{"formula": "Pt3AuSb8", "sg": "R-3, No. 148", "xc": "r2SCAN meta-GGA", "enthalpy of formation [eV per atom]": -0.40}
{"formula": "Cu2Al2Se3S", "sg": "C2", "case": "at 600 K", "xc": "r2SCAN meta-GGA", "κph ∥ a [W/m·K]": 2.7, "b-axis lattice thermal conductivity [W/m·K]": 2.5, "LTC along the c-axis [W/m·K]": 2.5}